DFT results

Formula  Space group  Theory  Result
Mg<sub>3</sub>Au  Pm-3m  PBEsol  unit cell volume 75.12 Å³; number of formula units Z 1; volume per atom 18.78 Å³
CdHgSeTe  P3m1  Stillinger-Weber (force field)  unit cell volume 123.6 Å³; number of formula units Z 1; volume per atom 30.89 Å³
Sr<sub>2</sub>ZrSnO<sub>6</sub>  P4/mbm  rigid-ion Morse (force field)  unit cell volume 275.1 Å³; number of formula units Z 2
Rb<sub>2</sub>CdF<sub>2</sub>Cl<sub>2</sub>  I4/mmm  PBEsol  unit cell volume 327.9 Å³; number of formula units Z 2
HfTeSe  P2<sub>1</sub>/m  r2SCAN+rVV10  unit cell volume 171.7 Å³; number of atoms in the cell 6
PdAgCu<sub>3</sub>  C2/c  MACE-MPA-0 (machine-learned potential)  unit cell volume 279.0 Å³; number of formula units Z 4; volume per atom 13.95 Å³
Mg3Zn3GeO8  C2/m  PBEsol  unit cell volume 302.1 Å³; number of atoms in the cell 30
Sc<sub>3</sub>MgAg<sub>4</sub>  P4/mmm  r²SCAN  unit cell volume 156.1 Å³; number of atoms in the cell 8; volume per atom 19.51 Å³
Sc<sub>2</sub>SbSe  Pnma  r²SCAN  unit cell volume 374.2 Å³; number of atoms in the cell 16
AgSnSb  F-43m  PBEsol+D3(BJ)  unit cell volume 293.1 Å³; number of formula units Z 4
HfZrNb2Sn2  Fmm2  HSE06  unit cell volume 501.2 Å³; number of formula units Z 4
LiAl<sub>4</sub>InS<sub>4</sub>Se<sub>4</sub>  P-42m  PET-OMAD-S (machine-learned potential)  unit cell volume (14 atoms) 321.2 Å³
Ge<sub>3</sub>Sn  P6<sub>3</sub>mc  PET-OMat-S (machine-learned potential)  unit cell volume (8 atoms) 216.6 Å³
CdAlInSeTe3  P1  LDA  unit cell volume (7 atoms) 212.9 Å³; volume per atom 30.41 Å³
rock-salt CaSe  Fm-3m  SevenNet-0+D3(BJ) (machine-learned potential)  unit cell volume 202.3 Å³; number of formula units Z 4; volume per atom 25.29 Å³
La<sub>2</sub>Cu<sub>6</sub>Ti<sub>7</sub>TaO<sub>24</sub>  R-3  r²SCAN  unit cell volume (hexagonal axes) 1264 Å³; number of atoms in the cell 120
Cs<sub>2</sub>Sn<sub>2</sub>STe<sub>2</sub>  C2/m  MACE-MPA-0+D3(BJ) (machine-learned potential)  unit cell volume 551.3 Å³; number of formula units Z 2
SrBiVO<sub>5</sub>  P-1  PBEsol  unit cell volume (Z = 2) 250.4 Å³
Ir<sub>5</sub>In<sub>6</sub>  Immm  r²SCAN  unit cell volume (22 atoms) 393.4 Å³
TiMnPtAl  F-43m  MACE-MPA-0 (machine-learned potential)  unit cell volume 223.8 Å³; number of atoms in the cell 16; volume per atom 13.99 Å³
zinc-blende AlP  F-43m  PET-MAD-S 1.6+D3(BJ) (machine-learned potential)  unit cell volume (8 atoms) 161.9 Å³
wurtzite InP  P63mc  GFN1-xTB (tight binding)  unit cell volume 106.8 Å³; number of atoms in the cell 4
SnGe  P3m1  r²SCAN  unit cell volume (6 atoms) 174.4 Å³
SnGe<sub>4</sub>Si<sub>7</sub>  Cm  PBEsol  unit cell volume 525.2 Å³; number of formula units Z 2; volume per atom 21.88 Å³